Computed values

Crystal; Space group; Functional; Result
CuAgCl6; R-3; HSE06 hybrid DFT; volume of the conventional unit cell (hexagonal axes, 24 atoms) 556.6 Å³
MgNaP; R-3m; DFT (PBEsol); "volume of the conventional unit cell (hexagonal axes) 384.3 Å³; number of formula units Z 6"
NaZnP; P63/mmc; r2SCAN meta-GGA; "volume of the conventional unit cell 119.3 Å³; number of atoms in the cell 6"
ZnGeN2; I-42d; r2SCAN meta-GGA; volume of the conventional unit cell (16 atoms) 181.1 Å³
RhCs2F7; Fmmm; r2SCAN meta-GGA; "volume of the conventional unit cell 1538 Å³; number of atoms in the cell 80"
VTaS5; I4mm; PET-MAD-S 1.6 (machine-learned potential); "volume of the conventional unit cell (Z = 2) 442.6 Å³; volume per atom 31.62 Å³"
Ni7Co; P-6m2; PET-OMat-S (machine-learned potential); "volume of the conventional unit cell 86.52 Å³; number of formula units Z 1"
InNaFr2F6; Fm-3m; DFT (PBEsol); "volume of the conventional unit cell 723.8 Å³; number of formula units Z 4"
Na2Zn3Se4O12; C2/c; vdW-DF-cx; "volume of the conventional unit cell 1192 Å³; number of formula units Z 4; volume per atom 14.19 Å³"
Al2NiCo; I4/mmm; DFT (PBE); volume of the conventional unit cell (Z = 4) 190.6 Å³
CeNaSe4; P4/nbm; r2SCAN+rVV10; "volume of the conventional unit cell 301.1 Å³; number of formula units Z 2"
CdAg2SiSe3Te; Cm; DFT (PBEsol); volume of the conventional unit cell (Z = 2) 420.3 Å³
InSnF3; Cm; r2SCAN+rVV10; volume of the conventional unit cell (Z = 2) 192.4 Å³
CuGdO2; R-3m; HSE06 hybrid DFT; "volume of the conventional unit cell (hexagonal axes) 193.2 Å³; number of atoms in the cell 12; volume per atom 16.10 Å³"
hcp Hf; -; MACE-MPA-0 (machine-learned potential); "volume of the conventional unit cell (2 atoms) 44.85 Å³; volume per atom 22.42 Å³"
NiPd3O4; Pnnm; r2SCAN+U; "volume of the conventional unit cell 193.3 Å³; number of atoms in the cell 16"